Simulation summary

Cd6S7Zn in No. 160
functional: AM05
calculated minimum direct band gap: 1.184 eV

wurtzite cadmium selenide in No. 186, -1% biaxial strain in the (10-10) plane
functional: DFT-HSE06
calculated minimum direct band gap: 1.539 eV
strain energy per atom: 1.328 meV atom⁻¹
mean biaxial stress (tension positive): -0.720 GPa
experimental value: unstrained CdSe (P63mc): band gap = 1.7 eV (300 K)

AsCs2PSi in No. 46
functional: DFT-HSE06
calculated minimum direct band gap: 2.339 eV
m_h* (harmonic average over directions): 0.764 m_0

Au3CsSe2 in No. 164, on the lattice of CsAu3Te2
functional: DFT-HSE06
calculated minimum direct band gap: 3.720 eV

BeS3Zn2 in No. 44
functional: DFT-PBEsol
calculated minimum direct band gap: 2.876 eV

Ag2TlBiI4Br2 in P1
functional: DD-PBE0
calculated minimum direct band gap: 3.300 eV

At3Ba4ClH4 in No. 107
functional: DD-RSH-CAM
calculated minimum direct band gap: 4.725 eV

Mg4ZnO5 in R-3m, +0.8% biaxial strain in the (0001) plane
functional: r²SCANh
calculated minimum direct band gap: 5.094 eV

AlBN2 in No. 156
functional: PBEsol0
calculated minimum direct band gap: 7.289 eV

calcium hafnate (CaHfO3) in No. 161
functional: WC
calculated minimum direct band gap: 4.737 eV

Be3Se4Zn in No. 215, +1% biaxial strain in the (110) plane
functional: mTASK
calculated minimum direct band gap: 4.340 eV

Cu2GeHgSe2Te2 in No. 42, -1.6% biaxial strain in the (010) plane
functional: DFT-HSE06
remark: doubtful
calculated minimum direct band gap: 0.365 eV